Calculated properties

When ScSbO4 (space group P21/c) is calculated with DFT-PBEsol, the unit-cell volume is 142.1 Å³ and the number of atoms in the cell is 12.
When TaNi2Pt8 intermetallic (space group C2/m) is calculated with DFT (r2SCAN), the cell volume V is 324.5 Å³ and the number of atoms in the cell is 22.
When AlB3P4 (space group C2/m) is calculated with rVV10, the volume of the unit cell (Z = 4) is 542.4 Å³.
We ran r²SCAN+U on CoWO6B (space group P-1) and found that its volume of the unit cell is 183.8 Å³ and its number of atoms in the cell is 18.
When scandium calcium bismuth oxide (ScCa2BiO6) (space group R3) is calculated with PET-OMat-S (machine-learned potential), the cell volume V (hexagonal axes) is 412.4 Å³ and the number of atoms in the cell is 30.
We ran DFT-PBEsol on niobium tungsten boride (NbW2B) (space group Cmcm) and found that its unit-cell volume is 215.0 Å³ and its number of atoms in the cell is 16.
When AgCo2Se4 (space group C2/m) is calculated with r²SCAN+rVV10, the unit cell volume (Z = 4) is 489.2 Å³.
When Na2LiCaCl5 (space group Cmc21) is calculated with r²SCAN+rVV10, the conventional cell volume is 831.6 Å³, the number of atoms in the cell is 36 and the volume per atom is 23.10 Å³.
We ran DFT (r2SCAN) on YAlIn2 intermetallic (space group P4/mmm) and found that its unit-cell volume is 91.11 Å³, its number of formula units Z is 1 and its volume per atom is 22.78 Å³.
We ran DFT (r2SCAN) on NiPSe (space group Pbcn) and found that its unit cell volume is 426.2 Å³ and its number of formula units Z is 8.
We ran HSE06+D3 on Mo2Al2GaBi3Se13 (space group P312) and found that its volume of the unit cell (Z = 2) is 1023 Å³ and its volume per atom is 24.36 Å³.
We ran hybrid DFT (HSE06) on Sc4PAsBiSb (space group P2/m) and found that its unit-cell volume (Z = 1) is 180.6 Å³.
We ran DFT-PBEsol on Ba2N6BrCl (space group Pm) and found that its conventional cell volume is 193.4 Å³ and its number of formula units Z is 1.
When barium calcium indium antimonide (Ba2CaIn2Sb4) (space group C2/m) is calculated with DFT-PBEsol, the unit cell volume (Z = 2) is 573.5 Å³.
We ran PET-OMat-S (machine-learned potential) on hcp Nb (space group P6_3/mmc) and found that its unit cell volume is 37.72 Å³, its number of atoms in the cell is 2 and its volume per atom is 18.86 Å³.
When Ti6C5O (space group C2/m) is calculated with DFT-PBEsol, the unit cell volume is 235.9 Å³ and the number of formula units Z is 2.